DFT results

DFT-PBEsol gives the (112) orthorhombic Cr3C2 surface (treated as non-magnetic) a specific surface energy of 3.15 J m-2.
r2SCAN+rVV10 gives (NH4)2PaF7 (P21/c, No. 14) a single-crystal elastic constant C46 of 1.0 GPa.
DFT (r2SCAN) gives Ni3PtGe4 (Pm, No. 6) a minimum Ni–Ge interatomic distance of 2.30 Å and a minimum Pt–Ge interatomic distance of 2.43 Å.
r2SCAN+rVV10 predicts that Te (C2/m, No. 12) has a bulk modulus of elasticity of 45 GPa. Measurements on Te (trigonal, P3121) find a bulk modulus of 22 GPa.